With r²SCAN with HSE06 band edges, we obtain for F_{O} in Y4GeO8 (Pnma, #62) (growth environment most conducive to this defect, lattice site 4c (0.12, 0.25, 0.78)) (remark: further charges may be stable) an energy of formation for net charge +1 with the electron chemical potential at the VBM of -2.26 eV.

With r²SCAN with HSE06 band edges, we obtain for Bi_{In} in In4Bi2S9 (P-3c1, #165) (4d position, fractional coordinates 1/3, 2/3, 0.32, growth conditions that best promote this defect) (remark: further charges may be stable) an energy of formation for net charge 0 with the electron chemical potential at the VBM of 0.09 eV.

With r²SCAN with HSE06 band edges, we obtain for interstitial Sn in Sn(SO3)2 (P21/c) (in the growth that favours it most) (remark: further charges may be stable) an energy of formation for net charge +1 with the electron chemical potential at the VBM of 2.15 eV and an energy of formation for net charge 0 with the electron chemical potential at the VBM of 3.71 eV.

With r²SCAN with HSE06 band edges, we obtain for Y_{i} in yttrium metaborate (YB3O6) (Ibam, #72) (at the chemical potential limit most favorable to the defect) an energy of formation for net charge +3 with the electron chemical potential at the VBM of -4.17 eV, an energy of formation for net charge +2 with the electron chemical potential at the VBM of 0.10 eV, an energy of formation for net charge +1 with the electron chemical potential at the VBM of 3.31 eV, an energy of formation for net charge 0 with the electron chemical potential at the VBM of 8.40 eV, an energy of formation for net charge -2 with the electron chemical potential at the VBM of 19.63 eV and an energy of formation for net charge -3 with the electron chemical potential at the VBM of 25.63 eV.

Calculations on V_{Y} in BiY3O3 (C2/m, #12) (Wyckoff position 4i (0.13, 0, 0.9), at the chemical potential limit that most favours the defect) with r²SCAN with HSE06 band edges (remark: further charges may be stable) yield an energy of formation for net charge -3 with the electron chemical potential at the VBM of 1.19 eV.

Calculations on Cu_{Al} in 2H delafossite cuprous aluminate (at the chemical potential limit most favorable to the defect) with r²SCAN with HSE06 band edges (remark: further charges may be stable) yield an energy of formation for net charge -1 with the electron chemical potential at the VBM of 1.99 eV and an energy of formation for net charge -2 with the electron chemical potential at the VBM of 4.94 eV.

Calculations on Al_{Si} in CdAg2SiSe2S2 (C2, #5) (at the chemical potential limit most favorable to the defect) with r²SCAN with HSE06 band edges yield an energy of formation for net charge 0 with the electron chemical potential at the VBM of 0.99 eV and an energy of formation for net charge -1 with the electron chemical potential at the VBM of 1.14 eV.

Calculations on V_{N} in TaSr2N3 (Cmc21, #36) (Wyckoff site 8b, x = 0.14, y = 0.2, z = 0.53, growth conditions minimizing the defect formation energy) with r²SCAN with HSE06 band edges (remark: further charges may be stable) yield an energy of formation for net charge +2 with the electron chemical potential at the VBM of -1.87 eV, an energy of formation for net charge +1 with the electron chemical potential at the VBM of -1.35 eV and an energy of formation for net charge -1 with the electron chemical potential at the VBM of 4.68 eV.

With r²SCAN with HSE06 band edges, we obtain for V_{Cd} in wurtz-stannite CdAg2SiS4 (at the chemical potential limit most favorable to the defect) (remark: further charges may be stable) an energy of formation for net charge +2 with the electron chemical potential at the VBM of 1.83 eV, an energy of formation for net charge 0 with the electron chemical potential at the VBM of 1.73 eV, an energy of formation for net charge -1 with the electron chemical potential at the VBM of 1.83 eV and an energy of formation for net charge -2 with the electron chemical potential at the VBM of 2.75 eV.

With r²SCAN with HSE06 band edges, we obtain for Si on N's site in Sn2O(CN2) (Pccn) (in equilibrium with the phases into which the crystal would decompose) an energy of formation for net charge +3 with the electron chemical potential at the VBM of 3.77 eV, an energy of formation for net charge +2 with the electron chemical potential at the VBM of 4.61 eV, an energy of formation for net charge 0 with the electron chemical potential at the VBM of 6.90 eV and an energy of formation for net charge -1 with the electron chemical potential at the VBM of 7.77 eV.

With r²SCAN with HSE06 band edges, we obtain for Se_{Te} in Nb3Sb2Te5 (I-43m, #217) (growth environment most conducive to this defect, lattice site 8c (0.34, 0.34, 0.34)) an energy of formation for net charge 0 with the electron chemical potential at the VBM of 0.48 eV and an energy of formation for net charge -2 with the electron chemical potential at the VBM of 3.28 eV.

Calculations on O_{P} in Zn2CuCa2P3 (P63/mmc, #194) (4f position, fractional coordinates 1/3, 2/3, 0.07, growth conditions that best promote this defect) with r²SCAN with HSE06 band edges (remark: further charges may be stable) yield an energy of formation for net charge +1 with the electron chemical potential at the VBM of 2.53 eV and an energy of formation for net charge -1 with the electron chemical potential at the VBM of 2.71 eV.

Calculations on Co_{Ga} in gallium vanadate (GaVO4) (C2/m, #12) (at the chemical potential limit most favorable to the defect) with r²SCAN with HSE06 band edges (remark: further charges may be stable) yield an energy of formation for net charge +3 with the electron chemical potential at the VBM of -2.44 eV, an energy of formation for net charge +2 with the electron chemical potential at the VBM of -1.77 eV, an energy of formation for net charge +1 with the electron chemical potential at the VBM of -1.00 eV, an energy of formation for net charge 0 with the electron chemical potential at the VBM of 0.29 eV and an energy of formation for net charge -1 with the electron chemical potential at the VBM of 2.76 eV.

With r²SCAN with HSE06 band edges, we obtain for N on O's site in Ruddlesden-Popper Ba2ZrO4 (I4/mmm) (site 4c at 0 0.5 0, in the growth that favours it most) (remark: further charges may be stable) an energy of formation for net charge +3 with the electron chemical potential at the VBM of -2.25 eV, an energy of formation for net charge +2 with the electron chemical potential at the VBM of -1.16 eV, an energy of formation for net charge 0 with the electron chemical potential at the VBM of 1.77 eV and an energy of formation for net charge -1 with the electron chemical potential at the VBM of 3.64 eV.

With r²SCAN with HSE06 band edges, we obtain for Cl_{O} in zircon-type lanthanum vanadate (at the chemical potential limit most favorable to the defect) an energy of formation for net charge +1 with the electron chemical potential at the VBM of -1.26 eV and an energy of formation for net charge 0 with the electron chemical potential at the VBM of 1.88 eV.

With r²SCAN with HSE06 band edges, we obtain for interstitial N in Hf3N4 (C2/m) (in the growth that favours it most) (remark: further charges may be stable) an energy of formation for net charge -3 with the electron chemical potential at the VBM of 9.77 eV.

Calculations on Cd_{Ag} in CdCuAgSiTe4 (I-4, #82) (at the chemical potential limit most favorable to the defect) with r²SCAN+rVV10 with HSE06 band edges yield an energy of formation for net charge +1 with the electron chemical potential at the VBM of -0.03 eV and an energy of formation for net charge 0 with the electron chemical potential at the VBM of 1.12 eV.

With r²SCAN with HSE06 band edges, we obtain for Mg on Cu's site in LiCuCO3 (P21/c) (in the growth that favours it most) (remark: further charges may be stable) an energy of formation for net charge +1 with the electron chemical potential at the VBM of 1.40 eV, an energy of formation for net charge 0 with the electron chemical potential at the VBM of 3.66 eV and an energy of formation for net charge -1 with the electron chemical potential at the VBM of 5.76 eV.

With r²SCAN+rVV10 with HSE06 band edges, we obtain for Se_{i} in ordered CdSe0.25S0.75 (Pmn21, #31) (at the chemical potential limit most favorable to the defect) an energy of formation for net charge +3 with the electron chemical potential at the VBM of 1.47 eV, an energy of formation for net charge +2 with the electron chemical potential at the VBM of 0.67 eV, an energy of formation for net charge +1 with the electron chemical potential at the VBM of 0.93 eV, an energy of formation for net charge 0 with the electron chemical potential at the VBM of 1.54 eV, an energy of formation for net charge -1 with the electron chemical potential at the VBM of 4.30 eV and an energy of formation for net charge -2 with the electron chemical potential at the VBM of 6.33 eV.

Calculations on O_{i} in calcium selenate (CaSeO4) (I41/a, #88) (chemical potentials set by the host's decomposition products) with r²SCAN with HSE06 band edges yield an energy of formation for net charge +1 with the electron chemical potential at the VBM of 1.20 eV, an energy of formation for net charge 0 with the electron chemical potential at the VBM of 3.00 eV, an energy of formation for net charge -1 with the electron chemical potential at the VBM of 6.81 eV and an energy of formation for net charge -2 with the electron chemical potential at the VBM of 10.40 eV.

With r²SCAN with HSE06 band edges, we obtain for Ge on Sb's site in half-Heusler ScPtSb (F-43m) (in the growth that favours it most) an energy of formation for net charge 0 with the electron chemical potential at the VBM of 0.07 eV and an energy of formation for net charge -1 with the electron chemical potential at the VBM of 0.09 eV.

Calculations on O_{S} in hafnium disulphide (HfS2) (Fd-3m, #227) (at the chemical potential limit most favorable to the defect) with r²SCAN with HSE06 band edges yield an energy of formation for net charge +2 with the electron chemical potential at the VBM of 1.42 eV and an energy of formation for net charge 0 with the electron chemical potential at the VBM of 0.60 eV.

Calculations on Cl_{O} in Lu2BaO4 (Pnma, #62) (growth environment most conducive to this defect, lattice site 4c (0.29, 0.25, 0.85)) with r²SCAN with HSE06 band edges (remark: further charges may be stable) yield an energy of formation for net charge 0 with the electron chemical potential at the VBM of 3.42 eV.

With r²SCAN with HSE06 band edges, we obtain for V_{Zn} in Zn2CdS3 (Cc, #9) (4a (0.0, 0.25, 0.5), allowed μ_i giving the lowest defect ΔH_f) an energy of formation for net charge +4 with the electron chemical potential at the VBM of 1.63 eV, an energy of formation for net charge +3 with the electron chemical potential at the VBM of 1.59 eV, an energy of formation for net charge +2 with the electron chemical potential at the VBM of 1.37 eV, an energy of formation for net charge +1 with the electron chemical potential at the VBM of 2.14 eV, an energy of formation for net charge 0 with the electron chemical potential at the VBM of 2.46 eV and an energy of formation for net charge -1 with the electron chemical potential at the VBM of 3.24 eV.